Simulation summary

Ag2SnTe2Se (space group Cmc21) by HSE06 + SOC -> undoped electrical conductivity over relaxation time at 300 K 0.00078 ×10¹⁸ per Ω m s, undoped electrical conductivity over relaxation time at 600 K 0.089 ×10¹⁸ per Ω m s, undoped electrical conductivity over relaxation time at 900 K 0.49 ×10¹⁸ per Ω m s
TlScS2 (space group P63/mmc) by r2SCAN + SOC (remark: The undoped crystal's own electrons and holes change the coefficient by 10 μV/K or more up to 10¹⁸ per cm³ at 900 K, and the second set's often at heavier doping and lower temperature too. Those values hang on the gap, and on giving electrons and holes the same relaxation time. r2SCAN usually makes a gap too narrow. HSE06 gives these bands a gap of 1.27 eV) -> undoped electrical conductivity over relaxation time at 600 K 0.00060 ×10¹⁸ per Ω m s, undoped electrical conductivity over relaxation time at 900 K 0.026 ×10¹⁸ per Ω m s
Ag2IF·H2O (space group P21, #4) by r2SCAN + SOC -> undoped electrical conductivity over relaxation time at 900 K 0.00084 ×10¹⁸ per Ω m s
Sc2Se3 (space group R-3, #148) by r2SCAN + SOC (remark: The undoped crystal's own electrons and holes change the coefficient by 10 μV/K or more up to 10¹⁸ per cm³ at 900 K, and the second set's often at heavier doping and lower temperature too. Those values hang on the gap, and on giving electrons and holes the same relaxation time. r2SCAN usually makes a gap too narrow. HSE06 gives these bands a gap of 1.68 eV) -> a-axis electrical conductivity per relaxation time σ/τ of the undoped material at 600 K 0.00019 ×10¹⁸ per Ω m s, a-axis electrical conductivity per relaxation time σ/τ of the undoped material at 900 K 0.013 ×10¹⁸ per Ω m s, intrinsic c-axis conductivity per unit relaxation time (σc/τ) at T = 600 K 6.9e-05 ×10¹⁸ per Ω m s, intrinsic c-axis conductivity per unit relaxation time (σc/τ) at T = 900 K 0.0052 ×10¹⁸ per Ω m s
Zr2NiRuSb2 (space group I-42d, #122) by HSE06 + SOC -> a-axis electrical conductivity per relaxation time σ/τ of the undoped material at 600 K 0.0018 ×10¹⁸ per Ω m s, a-axis electrical conductivity per relaxation time σ/τ of the undoped material at 900 K 0.060 ×10¹⁸ per Ω m s, intrinsic c-axis conductivity per unit relaxation time (σc/τ) at T = 600 K 0.0012 ×10¹⁸ per Ω m s, intrinsic c-axis conductivity per unit relaxation time (σc/τ) at T = 900 K 0.036 ×10¹⁸ per Ω m s
TcP3 (space group Pnma, #62) by HSE06 + SOC -> undoped electrical conductivity over relaxation time at 600 K 0.00096 ×10¹⁸ per Ω m s, undoped electrical conductivity over relaxation time at 900 K 0.035 ×10¹⁸ per Ω m s
AgCuHgSiS4 (space group I-4, #82) by r2SCAN + SOC (remark: The undoped crystal's own electrons and holes change the coefficient by 10 μV/K or more up to 10¹⁸ per cm³ at 600 K and up to 10¹⁹ at 900 K, and the second set's often at heavier doping and lower temperature too. Those values, of which some even have their sign reversed, hang on the gap, and on giving electrons and holes the same relaxation time. r2SCAN usually makes a gap too narrow. HSE06 gives these bands a gap of 1.45 eV) -> a-axis electrical conductivity per relaxation time σ/τ of the undoped material at 600 K 0.024 ×10¹⁸ per Ω m s, a-axis electrical conductivity per relaxation time σ/τ of the undoped material at 900 K 0.33 ×10¹⁸ per Ω m s, intrinsic c-axis conductivity per unit relaxation time (σc/τ) at T = 600 K 0.015 ×10¹⁸ per Ω m s, intrinsic c-axis conductivity per unit relaxation time (σc/τ) at T = 900 K 0.19 ×10¹⁸ per Ω m s
IrBiP (space group P21/c, #14) by HSE06 + SOC -> electrical conductivity divided by relaxation time (undoped, third-best conducting axis, 300 K) 0.00027 ×10¹⁸ per Ω m s, electrical conductivity divided by relaxation time (undoped, third-best conducting axis, 600 K) 0.064 ×10¹⁸ per Ω m s, electrical conductivity divided by relaxation time (undoped, third-best conducting axis, 900 K) 0.52 ×10¹⁸ per Ω m s